NbCr4C3 (space group R-3m) / a learned potential, harmonic, at constant volume, without any electrons' part, on a structure that the potential relaxed and DFT didn't / harmonic heat capacity at 298 K by a learned potential 147.2 J/(mol K)
HgBeTe2 (space group Cm) / r²SCAN+rVV10 / vibrational entropy at 50 K 34.8 J/(mol K) / vibrational entropy at 100 K 72.8 J/(mol K) / vibrational entropy at 200 K 124.8 J/(mol K) / vibrational entropy at 298 K 160.0 J/(mol K) / vibrational entropy at 600 K 226.4 J/(mol K) / vibrational entropy at 1000 K 276.4 J/(mol K)
Ca3Ag2In4 (space group C2/m) / DFT-r2SCAN / energy above hull (E_hull) 2 meV atom⁻¹ / cohesive energy Ec 2.90 eV/atom / DOS at the Fermi level 0.38 per eV per atom / band-structure Sommerfeld coefficient γ_band 8.01 mJ/(mol K²) / ρ 5.74 g/cm^3
NaFeCoAs2 (space group I-4m2) / DFT-r2SCAN / energy above hull (E_hull) 64 meV atom⁻¹ / cohesive energy Ec 3.53 eV/atom / DOS at the Fermi level 0.13 per eV per atom / band-structure Sommerfeld coefficient γ_band 1.55 mJ/(mol K²) / ρ 5.22 g/cm^3
Pd5HgP (space group P4/mmm) / DFT-r2SCAN / energy above hull (E_hull) 0.0 meV atom⁻¹ / cohesive energy Ec 3.89 eV/atom / DOS at the Fermi level 0.35 per eV per atom / band-structure Sommerfeld coefficient γ_band 5.74 mJ/(mol K²) / ρ 11.57 g/cm^3 / ΔHf (incl. SOC) -0.417 eV/atom
Hf4IrCu (space group Cmmm) / DFT-r2SCAN / energy above hull (E_hull) 28 meV atom⁻¹ / cohesive energy Ec 6.53 eV/atom / DOS at the Fermi level 0.44 per eV per atom / band-structure Sommerfeld coefficient γ_band 6.24 mJ/(mol K²) / ρ 14.45 g/cm^3 / ΔHf (incl. SOC) -0.458 eV/atom
NbO (space group Pm-3m), +3% biaxial strain in the (110) plane, other dimensions held / PBEsol+DMFT / electronic specific heat coefficient Cel/T 3.078 mJ/(mol K²); vs lab value: unstrained NbO (ordered defect NaCl, Pm-3m): Sommerfeld coefficient 2.48 mJ/(mol K²)
ordered Hf0.75Zr0.25C (space group Pm-3m) / DFT-PBEsol / αV/3 (300 K) 5.372 10⁻⁶/K / thermodynamic Grüneisen parameter γth at 300 K 1.597 / CP(T = 300 K) 37.88 J/(mol K) / entropy at 298.15 K 37.30 J/(mol K)